Simulation summary

Q: What does r2SCAN give for Sr2ReO3N (space group No. 63)?
A: The E above hull is 0.0 meV/atom, the cohesive energy (E_coh) is 5.73 eV atom⁻¹, the density of states at the Fermi level is 0.29 per eV per atom, the unrenormalized Sommerfeld coefficient γ_0 is 4.76 mJ/(mol K²), the theoretical density is 7.25 g cm⁻³ and the formation energy per atom including spin-orbit coupling is -2.228 eV atom⁻¹.

Task: estimate the r2SCAN result for Hf2TiCo2Pd2As4 (space group No. 6).
Answer: E above hull 64 meV/atom, cohesive energy (E_coh) 4.96 eV atom⁻¹, density of states at the Fermi level 0.51 per eV per atom, unrenormalized Sommerfeld coefficient γ_0 13.3 mJ/(mol K²), theoretical density 9.59 g cm⁻³ and formation energy per atom including spin-orbit coupling -0.727 eV atom⁻¹

Task: estimate the r2SCAN result for Zr4MoAl3 (space group No. 123).
Answer: E above hull 111 meV/atom, cohesive energy (E_coh) 5.24 eV atom⁻¹, density of states at the Fermi level 0.55 per eV per atom, unrenormalized Sommerfeld coefficient γ_0 10.24 mJ/(mol K²) and theoretical density 5.87 g cm⁻³

Task: estimate the r2SCAN result for Ca2AuGa7 (space group P4mm).
Answer: E above hull 0.0 meV/atom, cohesive energy (E_coh) 3.24 eV atom⁻¹, density of states at the Fermi level 0.21 per eV per atom, unrenormalized Sommerfeld coefficient γ_0 4.8 mJ/(mol K²), theoretical density 6.44 g cm⁻³ and formation energy per atom including spin-orbit coupling -0.506 eV atom⁻¹

Q: What does r2SCAN give for RbPtSi (space group No. 64)?
A: The E above hull is 0.0 meV/atom, the cohesive energy (E_coh) is 4.27 eV atom⁻¹, the density of states at the Fermi level is 0.23 per eV per atom, the unrenormalized Sommerfeld coefficient γ_0 is 1.62 mJ/(mol K²), the theoretical density is 5.88 g cm⁻³ and the formation energy per atom including spin-orbit coupling is -0.553 eV atom⁻¹.

Q: What does r2SCAN give for ScCo2Si4 (space group No. 62)?
A: The E above hull is 27 meV/atom, the cohesive energy (E_coh) is 5.15 eV atom⁻¹, the density of states at the Fermi level is 0.24 per eV per atom, the unrenormalized Sommerfeld coefficient γ_0 is 3.99 mJ/(mol K²) and the theoretical density is 5.04 g cm⁻³.

Task: estimate the r2SCAN result for BaZnAl2 (space group No. 160).
Answer: E above hull 91 meV/atom, cohesive energy (E_coh) 2.87 eV atom⁻¹, density of states at the Fermi level 0.49 per eV per atom, unrenormalized Sommerfeld coefficient γ_0 4.60 mJ/(mol K²) and theoretical density 4.09 g cm⁻³

Task: estimate the r2SCAN result for La2In8Sn (space group No. 123).
Answer: E above hull 83 meV/atom, cohesive energy (E_coh) 3.12 eV atom⁻¹, density of states at the Fermi level 0.49 per eV per atom, unrenormalized Sommerfeld coefficient γ_0 12.6 mJ/(mol K²), theoretical density 7.06 g cm⁻³ and formation energy per atom including spin-orbit coupling -0.363 eV atom⁻¹

Q: What does r2SCAN give for Fe3Cu (space group No. 65)?
A: The E above hull is 50 meV/atom, the cohesive energy (E_coh) is 4.42 eV atom⁻¹, the density of states at the Fermi level is 0.45 per eV per atom, the unrenormalized Sommerfeld coefficient γ_0 is 4.28 mJ/(mol K²) and the theoretical density is 8.18 g cm⁻³.

Task: estimate the r2SCAN result for MgZn2-type ScRe2.
Answer: E above hull 0.0 meV/atom, cohesive energy (E_coh) 6.75 eV atom⁻¹, density of states at the Fermi level 0.66 per eV per atom, unrenormalized Sommerfeld coefficient γ_0 4.65 mJ/(mol K²), theoretical density 13.48 g cm⁻³ and formation energy per atom including spin-orbit coupling -0.382 eV atom⁻¹

Q: What does r2SCAN give for Ba2Mg16Zn (space group No. 160)?
A: The E above hull is 28 meV/atom, the cohesive energy (E_coh) is 1.79 eV atom⁻¹, the density of states at the Fermi level is 0.49 per eV per atom, the unrenormalized Sommerfeld coefficient γ_0 is 22.0 mJ/(mol K²) and the theoretical density is 2.44 g cm⁻³.

Q: What does r2SCAN give for Ti2V3Cr (space group R-3m)?
A: The E above hull is 83 meV/atom, the cohesive energy (E_coh) is 4.41 eV atom⁻¹, the density of states at the Fermi level is 1.52 per eV per atom, the unrenormalized Sommerfeld coefficient γ_0 is 21.48 mJ/(mol K²) and the theoretical density is 5.66 g cm⁻³.

Q: What does r2SCAN give for Ac3I2O10 (space group I4/mmm)?
A: The E above hull is 0.0 meV/atom, the cohesive energy (E_coh) is 4.92 eV atom⁻¹, the density of states at the Fermi level is 0.12 per eV per atom, the unrenormalized Sommerfeld coefficient γ_0 is 4.3 mJ/(mol K²), the theoretical density is 7.94 g cm⁻³ and the formation energy per atom including spin-orbit coupling is -2.133 eV atom⁻¹.

Q: What does r2SCAN give for Ni13Pt3 (space group Amm2)?
A: The E above hull is 23 meV/atom, the cohesive energy (E_coh) is 4.89 eV atom⁻¹, the density of states at the Fermi level is 1.24 per eV per atom, the unrenormalized Sommerfeld coefficient γ_0 is 46.9 mJ/(mol K²), the theoretical density is 12.08 g cm⁻³ and the formation energy per atom including spin-orbit coupling is -0.042 eV atom⁻¹.

Task: estimate the r2SCAN result for CaAgAuGa2 (space group No. 44).
Answer: E above hull 63 meV/atom, cohesive energy (E_coh) 3.26 eV atom⁻¹, density of states at the Fermi level 0.47 per eV per atom, unrenormalized Sommerfeld coefficient γ_0 5.55 mJ/(mol K²), theoretical density 7.84 g cm⁻³ and formation energy per atom including spin-orbit coupling -0.458 eV atom⁻¹

Task: estimate the r2SCAN result for Ti3Mo2Rh (space group No. 123).
Answer: E above hull 58 meV/atom, cohesive energy (E_coh) 5.49 eV atom⁻¹, density of states at the Fermi level 0.95 per eV per atom, unrenormalized Sommerfeld coefficient γ_0 13.44 mJ/(mol K²) and theoretical density 7.92 g cm⁻³